Calculated properties

formula & symmetry & case & theory & remark & result & lab value \\
\hline
MnWO4 & P21/c & - & r2SCAN+U & - & average atomic basin volume of manganese from Bader analysis 10.0 Å³; average atomic basin volume of tungsten from Bader analysis 8.6 Å³; average atomic basin volume of oxygen from Bader analysis 12.8 Å³ & - \\
BaUSi2O8 & Cmcm & holes & r2SCAN with spin–orbit coupling & The holes are so heavy that they may hop rather than move in bands, which the calculation assumes & Seebeck coefficient S at T = 600 K and doping concentration 1e+18 cm⁻³ 785 μV K⁻¹; Seebeck coefficient S at T = 600 K and doping concentration 1e+19 cm⁻³ 587 μV K⁻¹; Seebeck coefficient S at T = 600 K and doping concentration 1e+20 cm⁻³ 388 μV K⁻¹; Seebeck coefficient S at T = 600 K and doping concentration 1e+21 cm⁻³ 186 μV K⁻¹ & - \\
hexagonal boron nitride & - & +1% strain along [11-20], no Poisson relaxation & HSE06+BSE & - & binding energy of the first direct exciton 0.793 eV; lowest bright exciton energy 5.163 eV; refractive index n at 589 nm with electron-hole interaction 2.192 & unstrained BN (3-coordinated, P63/mmc): refractive index = 1.952 (at 589 nm, mean over crystal directions); unstrained BN (hBN, P63/mmc): exciton binding energy = 149 meV (single crystal, optical absorption and cathodoluminescence) \\
Pd2CeAs2 (001) & I4/mmm, No. 139 & terminated by half a layer of Pd, with As beneath & r²SCAN & - & surface energy 0.88 J m-2 & - \\
Cr3Si-type triniobium aluminide & - & - & r²SCAN & has imaginary modes & most negative phonon frequency -89 1/cm; highest phonon frequency ω_max 297 1/cm & - \\
PuBi2Na3Te6 & C2/m, No. 12 & - & r2SCAN+rVV10 shifted to the HSE06 gap & - & static refractive index n(0) 2.95; ε_∞ 8.69; refractive index at 589 nm 3.34; optical anisotropy Δn in the long-wavelength limit 0.222; birefringence (λ = 589 nm) 0.366; direct absorption onset at α = 1 μm⁻¹ 2.18 eV & - \\
Sc6AsS5 (010) & C2/m, No. 12 & 11.0 Å thick layer & GGA-PBEsol & - & average DOS within approximately ±0.2 eV of the Fermi level 0.480 states/eV per atom & - \\
gamma-tin nitride & - & iron incorporated on the tin sublattice, 16d: 0.5, 0.5, 0.5 & r2SCAN with HSE06 band edges & further charges may be stable & zero-phonon line energy E_ZPL for capture of a hole by the defect with charge 0 0.86 eV; reorganisation energy λ for hole capture by a centre of charge 0 0.18 eV; peak emission energy E_em for hole capture at charge 0 (if radiative) 0.67 eV; full width at half maximum of the emission band at 300 K for hole capture at charge 0 0.23 eV & - \\
GaBa3As & C2/m, No. 12 & - & r2SCAN+rVV10 & elastically unstable & crystallographic density D_x 4.94 g/cc & - \\
low quartz (silica) & - & germanium-boron pair (Ge_Si–B_Si) & HSE06 & - & total magnetization for charge state q = 0 1 Bohr magnetons & - \\
Ti2NbZr3Ge4 & Amm2, No. 38 & biaxially strained by -1.6% in the (100) plane & GGA-PBEsol & - & cell volume per atom 17.2 Å³/atom & - \\
Sr2YTaO6 & I4/m & - & r²SCAN & - & principal EFG component V_zz at the Ta site 1.30 ×10²¹ V/m²; asymmetry parameter of the electric field gradient at Ta 0.00; Ta quadrupolar coupling constant C_Q (absolute value) 99.4 MHz; highest ν_NQR(Ta) 21.3 MHz & - \\